First-principles data

GGA-PBE run on Bi2CrO6 in #121 finished: unit-cell volume = 275.7 Å³, number of atoms in the cell = 18, volume per atom = 15.32 Å³
LDA run on BaYCu2Pb2 in P-3m1 finished: unit cell volume (6 atoms) = 147.3 Å³
r2SCANh run on Mg11RuW12O48 in #5 finished: unit cell volume (144 atoms) = 1562 Å³, volume per atom = 10.85 Å³
PET-OMat-S (machine-learned potential) run on Mg2PbSnTe4 in #10 finished: unit cell volume = 243.5 Å³, number of atoms in the cell = 8
r2SCAN+U run on BiCdO2Cl in P21/m finished: conventional cell volume = 190.1 Å³, number of formula units Z = 2, volume per atom = 19.01 Å³
r2SCANh run on CdZn26S27 in #216 finished: unit cell volume (Z = 4) = 4272 Å³
r2SCAN+U run on Cs3NiO3 in C2/m finished: unit cell volume (28 atoms) = 645.4 Å³
GGA-PBEsol run on HfTa2SiC3 in #160 finished: volume of the unit cell (hexagonal axes, Z = 3) = 249.4 Å³
r²SCAN run on MgRu2Sn in #225 finished: unit cell volume (16 atoms) = 248.8 Å³
r²SCAN run on delta1-molybdenum mononitride finished: volume of the unit cell = 20.23 Å³, number of formula units Z = 1, volume per atom = 10.11 Å³
LDA run on Ba2Zn2SiSn in #187 finished: unit cell volume = 164.5 Å³, number of formula units Z = 1
r²SCAN run on Hf4H in #156 finished: volume of the unit cell = 92.30 Å³, number of atoms in the cell = 5